When orthorhombic HfNbTi2O8 (C222, #21) is calculated with PBE (remark: another spin order may be lower), the magnetic moment per formula unit is 0.70 μB.
We ran r2SCAN on Rb3Mn2ZnF9 (P63/mmc) and found that its net moment is 0.00 μB/formula unit.
When tetragonal ZrCuGe2 (P4/nmm, #129) is calculated with r2SCAN, the net magnetic moment is 0.00 μB/formula unit.
When MgSn2 (Immm) is calculated with PBE, the net magnetic moment is 0.00 μB/formula unit.
We ran r²SCAN+U on monoclinic Bi2MnFeO6 (C2/m, #12) and found that its magnetic moment is 0.00 μB per formula unit.
We ran r2SCAN on rhombohedral Pt3PbBiS2 (R-3m, #166) and found that its net moment per formula unit is 0.00 μB.
We ran r2SCAN on Cd3TeO6 (R3) and found that its total magnetic moment is 0.00 μB per formula unit.
We ran BEEF-vdW on cubic NaAc2FeSe6 (Fm-3m, #225) (remark: another spin order may be lower) and found that its net magnetic moment is 2.61 μB/formula unit.